{"compound": "tetragonal Cs2ZnSe2 (cesium zinc selenide)", "space_group": "#139", "system": "(110) surface plane", "method": "r²SCAN+rVV10", "surface energy [J/m2]": 0.17}
{"compound": "tetragonal TiF4 (titanium tetrafluoride)", "space_group": "#139", "system": "(112) surface plane", "method": "r²SCAN+rVV10", "remark": "perhaps lowered by a distortion", "surface energy [J/m2]": 0.26}
{"compound": "cubic intermetallic GdIr2", "space_group": "#227", "system": "(100) surface plane, a half layer of Gd termination above 2 Ir", "method": "r2SCAN meta-GGA", "surface energy [J/m2]": 2.06}
{"compound": "orthorhombic intermetallic NiRh6Ga5", "space_group": "#71", "system": "(112) surface plane", "method": "r2SCAN meta-GGA", "surface energy [J/m2]": 1.92}
{"compound": "orthorhombic Zn2CrN3 (zinc chromium nitride)", "space_group": "#36", "system": "(001) surface plane", "method": "r2SCAN meta-GGA", "surface energy [J/m2]": 1.16}
{"compound": "Zr2Ni2Sn", "space_group": "P4/mbm", "system": "(111) surface, no spin", "method": "r2SCAN meta-GGA", "surface energy [J/m2]": 1.78}
{"compound": "hexagonal ordered Cr2Ga0.5Al0.5C", "space_group": "#187", "system": "(0001) surface plane", "method": "r2SCAN meta-GGA", "surface energy [J/m2]": 2.31}
{"compound": "tetragonal Y2O2Te (yttrium oxytelluride)", "space_group": "#139", "system": "(001) surface plane", "method": "r2SCAN meta-GGA", "remark": "may be polar", "surface energy [J/m2]": 1.63}
{"compound": "rhombohedral Rb3Mo2N5 (rubidium molybdenum nitride)", "space_group": "#167", "system": "(21-31) surface plane", "method": "r2SCAN meta-GGA", "surface energy [J/m2]": 0.86}
{"compound": "Y3N2", "space_group": "R-3m", "system": "(11-20) surface, 3.5 Å film", "method": "HSE03", "remark": "doubtful: it includes the strain energy of another functional's geometry", "surface energy [J/m2]": 0.93}
{"compound": "Ag3Al", "space_group": "C2/c", "system": "(001) surface, 7.0 Å film", "method": "MACE-MPA-0 (machine-learned potential)", "surface energy [J/m2]": 0.72}
{"compound": "orthorhombic intermetallic Hf6ReZn5", "space_group": "#65", "system": "(132) surface plane", "method": "DFT (PBEsol)", "surface energy [J/m2]": 2.07}